First-principles data

- B2 CoSi, -0.5% uniaxial strain along [001]: PET-OMat-S (machine-learned potential) lowest optical phonon frequency at Γ (imaginary shown as negative) 263.4 cm^-1